At the LDA level, wurtzite AlP [No. 186] shows a unit-cell volume of 80.04 Å³ and a number of atoms in the cell of 4. According to PBEsol, tetragonal YAlN₂ [No. 122] has a cell volume (Z = 4) of 200.5 Å³ and a volume per atom of 12.53 Å³. At the r2SCAN+D3(BJ) level, NbS2 [R3m] shows a unit cell volume (hexagonal axes, 27 atoms) of 519.4 Å³. According to r²SCAN, trigonal Si₄C₄O [No. 164] has a cell volume of 91.62 Å³ and a number of atoms in the cell of 9. At the PBEsol level, tetragonal CrFe₅Pd₂ [No. 139] (remark: doubtful) shows a unit cell volume of 189.2 Å³ and a number of formula units Z of 2. According to r²SCAN, orthorhombic Ta₃VCo₂ [No. 42] has a volume of the conventional unit cell (Z = 4) of 351.2 Å³. According to r2SCAN+rVV10, orthorhombic Rb₂P₂S₆ [No. 71] has a volume of the unit cell (20 atoms) of 533.0 Å³ and a volume per atom of 26.65 Å³. At the SevenNet-0+D3(BJ) (machine-learned potential) level, tetragonal Sr₂TiPtO₆ [No. 87] shows a unit cell volume (Z = 2) of 243.6 Å³. At the r²SCAN level, hexagonal Mn₂RhBe₃ [No. 194] shows a unit cell volume of 132.5 Å³ and a number of formula units Z of 2. According to PBEsol, tetragonal GaAlN₂ [No. 129] has a volume of the conventional unit cell of 70.91 Å³, a number of formula units Z of 2 and a volume per atom of 8.863 Å³. According to PBEsol, tetragonal In₄GeBi₂Te [No. 121] has a cell volume of 560.7 Å³ and a number of atoms in the cell of 16. According to PBEsol, monoclinic Pb₄Se₃Te [No. 12] has a cell volume V of 473.4 Å³ and a number of formula units Z of 2. According to r²SCAN, cubic MnFePt₆ [No. 225] has a unit cell volume of 474.2 Å³ and a number of formula units Z of 4. According to r²SCAN, orthorhombic CdAs [No. 61] has a unit-cell volume of 383.3 Å³, a number of formula units Z of 8 and a volume per atom of 23.96 Å³. According to PBE, tetragonal TmCo₉Si₄ [No. 140] has a unit-cell volume (56 atoms) of 672.6 Å³. According to HISS, trigonal RbCdIrCl₆ [No. 149] has a volume of the unit cell of 268.9 Å³ and a number of formula units Z of 1. At the r²SCAN level, monoclinic Hf₃ZnGa₃ [No. 12] shows a volume of the unit cell (Z = 4) of 495.0 Å³. According to SevenNet-0 (machine-learned potential), HfNi4Ga [Cmmm] has a volume of the unit cell (Z = 2) of 158.8 Å³. At the r2SCAN+D3(BJ)-ATM level, orthorhombic Cd₅S₃Te₂ [No. 44] shows a unit cell volume of 570.8 Å³ and a number of formula units Z of 2. At the r²SCAN level, tetragonal Ba₂Ca₂SbBiS [No. 107] shows a unit cell volume of 505.0 Å³, a number of atoms in the cell of 14 and a volume per atom of 36.07 Å³. At the HSEsol level, orthorhombic SrLuCuS₃ [No. 63] shows a unit cell volume of 492.5 Å³ and a number of formula units Z of 4. At the MACE-MPA-0 (machine-learned potential) level, L12 NbRh₃ shows a unit cell volume (Z = 1) of 59.82 Å³. According to PBEsol, rhombohedral NaLi₂Bi [No. 160] has a cell volume V (hexagonal axes) of 307.3 Å³, a number of formula units Z of 3 and a volume per atom of 25.61 Å³. According to r2SCAN-L, Sc6Ir3Cu2Ag [Immm] has a conventional cell volume (24 atoms) of 414.8 Å³.